Task: estimate the r²SCAN+rVV10 result for KCuPu2Te4 (Cmcm).
Answer: mean Bader charge (K) 0.81 e, mean Bader charge (Cu) 0.18 e, mean Bader charge (Pu) 1.58 e and mean Bader charge (Te) -1.04 e

Q: What does r²SCAN+DMFT at 600 K give for Sc4TaN5 (I4/m) (double counting: following, bands: r2scan, kelvin: 600)?
A: The magnetic ions' share of the states at the poorer edge of the gap by DMFT, taken as 0 if there is no gap or a wide band sets it is 0.00 %.

Q: What does DFT-r2SCAN give for Hf5NiRu4 (P4/mmm)?
A: The states at the Fermi level per eV per atom of its element (Hf 5d) is 0.29, the states at the Fermi level per eV per atom of its element (Ni 3d) is 0.34 and the states at the Fermi level per eV per atom of its element (Ru 4d) is 0.15.

Q: What does r²SCAN+rVV10 give for ordered Ba0.25Sr0.75S (Cmmm) (temperature: 600 K)?
A: The lattice thermal conductivity is 3.3 W/(m K), the isotopically pure lattice thermal conductivity is 3.3 W/(m K), the lattice thermal conductivity in 100 nm grains is 2.1 W/(m K), the lattice thermal diffusivity is 2.3 mm²/s, the isochoric heat capacity is 1.43 MJ/(m³ K) and the heat capacity weighted anharmonic linewidth percent of frequency is 3.6.